First-principles data

Compound, Space group, Functional, V/N [A^3/atom]
barium copper cobalt chloride BaCuCo2Cl8, "P-1, #2", r²SCAN+U+rVV10, 23
radium mercury phosphide RaHg2P2, "P-3m1, #164", PET-MAD-S 1.6 (machine-learned potential), 27